TiVB2 (Amm2) by r2SCAN, harmonic, at constant volume => harmonic phonon specific heat Cph at 298 K using the r2SCAN functional 67.6 J/(mol K)
tetragonal CaAl2SiS6 (P4/ncc, No. 130) by r2SCAN, harmonic, at constant volume => harmonic phonon specific heat Cph at 298 K using the r2SCAN functional 211 J/(mol K)